Calculated properties

crystal	space group	case	lab value	theory	result
Si7Sn	P-43m, No. 215	uniaxial strain ε = +0.5% along [110]	-	GFN1-xTB (tight binding)	softest optical mode frequency at q = 0 (negative if unstable) 70.09 cm-1
rock salt CZr	-	(001)-plane biaxial strain: +3%	unstrained CZr (Fm-3m): resistivity 70 μΩ cm (298 K)	r2SCAN	softest optical mode frequency at q = 0 (negative if unstable) 313.5 cm-1; ab-plane electron-phonon resistivity at 300 K 25.15 μΩ cm; phonon-induced electrical resistivity in the c direction at 300 K 21.66 μΩ cm; λ_e-ph 0.238; mean free path of electrons at 300 K 16.02 nm
AlB2-type B2Y	-	uniaxial strain ε = +1% along [11-20]	-	LDA	softest optical mode frequency at q = 0 (negative if unstable) 359.6 cm-1
AlIrTiW	F-43m, No. 216	-	-	PBEsol	softest optical mode frequency at q = 0 (negative if unstable) 122.9 cm-1; λ_e-ph 0.640; mean free path of electrons at 300 K 2.741 nm
Nb2TaTi	Fm-3m, No. 225	-	-	PBEsol	softest optical mode frequency at q = 0 (negative if unstable) 132.1 cm-1
GeHfNi	F-43m, No. 216	-	-	PET-OMat-S (machine-learned potential)	softest optical mode frequency at q = 0 (negative if unstable) 191.3 cm-1
hcp Ag	-	-	Ag (Fm-3m): resistivity 1.62 μΩ cm (300 K, conductivity), resistivity 1.6 μΩ cm (300 K), electron–phonon coupling constant 0.1 (empirical, from tunnelling, Tc and specific heat)	r2SCAN	softest optical mode frequency at q = 0 (negative if unstable) 68.30 cm-1; ab-plane electron-phonon resistivity at 300 K 2.015 μΩ cm; phonon-induced electrical resistivity in the c direction at 300 K 1.935 μΩ cm; λ_e-ph 0.153; mean free path of electrons at 300 K 44.36 nm
Al5RhW2	P4/mmm, No. 123	-	-	PET-MAD-S 1.6 (machine-learned potential)	softest optical mode frequency at q = 0 (negative if unstable) 58.96 cm-1
C4Si3Ti	P-4m2, No. 115	-	-	PBEsol	softest optical mode frequency at q = 0 (negative if unstable) 175.4 cm-1
MoTaW2	P4mm, No. 99	-	-	r2SCAN	softest optical mode frequency at q = 0 (negative if unstable) 119.5 cm-1
Al5CuTaW	P4/mmm, No. 123	-	-	PBEsol	softest optical mode frequency at q = 0 (negative if unstable) 43.78 cm-1; ab-plane electron-phonon resistivity at 300 K 61.44 μΩ cm; phonon-induced electrical resistivity in the c direction at 300 K 83.32 μΩ cm; λ_e-ph 0.371; mean free path of electrons at 300 K 4.441 nm
BaAuSF	P4/nmm	-	-	PET-OMAD-S (machine-learned potential)	softest optical mode frequency at q = 0 (negative if unstable) -100.5 cm-1